Computed values

## Co6Ni2B (P4/mmm), double counting: fixed, bands: pbesol, kelvin: 600
PBEsol+DMFT at 600 K with a fixed double counting results
proportion of states on the magnetic ions at the poorer edge of the DMFT band gap, defined as 0 if the gap is absent or set by a broad band: 0.00 %
site-averaged persistent magnetic moment μ_Co in DMFT: 0.96 Bohr magnetons

## trigonal Nb2Ti2TlK3Te8 (P-3m1), double counting: fixed, bands: pbesol, kelvin: 600
PBEsol+DMFT at 600 K with a fixed double counting results
proportion of states on the magnetic ions at the poorer edge of the DMFT band gap, defined as 0 if the gap is absent or set by a broad band: 0.00 %

## orthorhombic Nb2ZrC2 (Immm)
PBEsol+DMFT at 600 K with a fixed double counting results
proportion of states on the magnetic ions at the poorer edge of the DMFT band gap, defined as 0 if the gap is absent or set by a broad band: 0.00 %

## tetragonal ZnCo2Ti5C5 (P4/mmm), double counting: fixed, bands: pbesol, kelvin: 600
PBEsol+DMFT at 600 K with a fixed double counting results
proportion of states on the magnetic ions at the poorer edge of the DMFT band gap, defined as 0 if the gap is absent or set by a broad band: 0.00 %